DFT results

hybrid DFT (HSE06) predicts that ScInHfO5 (Pnma) has a cell volume V (32 atoms) of 399.4 Å³. DFT-PBE predicts that Ca1 O2 Te1 Ti1 (P3m1) has a cell volume V of 83.80 Å³ and a number of formula units Z of 1. DFT (r2SCAN) gives C2 Hg1 O6 Sc1 (R-3) a cell volume V (hexagonal axes) of 381.0 Å³ and a number of atoms in the cell of 30. DFT (r2SCAN) predicts that As1 O3 Sc1 (R-3) has a cell volume V (hexagonal axes) of 458.1 Å³ and a number of atoms in the cell of 30. WC gives Cu1 Ga2 Pd1 (P4/mmm) a cell volume V (Z = 1) of 55.64 Å³. PET-OMat-S (machine-learned potential) predicts that Co4 In1 Sc5 (P4/mmm) has a cell volume V (Z = 1) of 168.1 Å³. DFT-PBEsol predicts that Al3 B1 Ir6 Y2 (P-6m2) has a cell volume V (12 atoms) of 190.8 Å³ and a volume per atom of 15.90 Å³. AM05 gives As1 Cu2 (Fm-3m) a cell volume V of 177.4 Å³ and a number of atoms in the cell of 12. DFT (r2SCAN) gives gamma-CuBr (F-43m) a cell volume V (8 atoms) of 180.9 Å³ and a volume per atom of 22.61 Å³. SOGGA predicts that Co2 Ni1 W1 (P4/mmm) has a cell volume V of 44.84 Å³ and a number of formula units Z of 1. PET-OMAD-S (machine-learned potential) gives B6 Ta1 W2 (R-3m) a cell volume V (hexagonal axes) of 237.9 Å³ and a number of formula units Z of 3. DFT-PBE gives Ba1 In3 Na1 P4 (P-43m) a cell volume V of 269.2 Å³ and a number of formula units Z of 1. r²SCAN+rVV10 gives La2 Nd3 O20 Ta5 (Cmc21) a cell volume V of 1598 Å³ and a number of atoms in the cell of 120. PET-OMAD-S (machine-learned potential) predicts that rock salt lutetium monosulfide (Fm-3m) has a cell volume V of 150.1 Å³ and a number of atoms in the cell of 8. DFT (r2SCAN) gives Ca1 Pd2 Zr1 (P4/mmm) a cell volume V of 82.44 Å³, a number of formula units Z of 1 and a volume per atom of 20.61 Å³. HSE06+D3 gives L12 TaRh3 a cell volume V (Z = 1) of 55.00 Å³ and a volume per atom of 13.75 Å³. DFT-PBEsol gives Co1 Se8 Ti4 (C2/m) a cell volume V of 485.1 Å³ and a number of formula units Z of 2. DFT (r2SCAN) gives Pd2HgPb (Fm-3m) a cell volume V (Z = 4) of 301.0 Å³. PET-MAD-S 1.6 (machine-learned potential) gives I2 Li1 N2 Sc1 (P21/c) a cell volume V (Z = 2) of 340.7 Å³ and a volume per atom of 28.39 Å³. hybrid DFT (HSE06) predicts that Ag3AsS4 (I-42m) has a cell volume V (16 atoms) of 369.8 Å³. r²SCAN+rVV10 gives Br8 Ga2 Mg1 (P-3) a cell volume V (Z = 1) of 352.9 Å³. PET-OMAD-S (machine-learned potential) predicts that Ru1 Ti3 (P4/mmm) has a cell volume V of 61.10 Å³, a number of formula units Z of 1 and a volume per atom of 15.27 Å³. PBE+D3(BJ) predicts that Hf1 S2 Se2 Ti1 (Pm) has a cell volume V of 126.9 Å³ and a number of atoms in the cell of 6. DFT (r2SCAN) gives B3 Li1 Na2 Si3 (P63/mcm) a cell volume V of 274.1 Å³ and a number of atoms in the cell of 18.